First-principles data

r²SCAN+rVV10 predicts that C7H13ClOPdS in P-1 has a G-modulus of 7.5 GPa, a Young's modulus of 19.1 GPa, a Poisson coefficient of 0.27, a calculated density of 2.12 g/cm^3, a K of 13.9 GPa and an A_U of 0.90.

r²SCAN+rVV10 gives SbAsTe3 in C2/m a G-modulus of 17 GPa and a Young's modulus of 42 GPa.

r2SCAN gives NaLaP4O12 in P2_1/c a G-modulus of 31.2 GPa, a Young's modulus of 76.5 GPa, a Poisson coefficient of 0.23, a calculated density of 3.28 g/cm^3, a K of 46.1 GPa and an A_U of 0.27.

r2SCAN gives UGeTe4 in Cmc2_1 a G-modulus of 11 GPa and a Young's modulus of 28 GPa.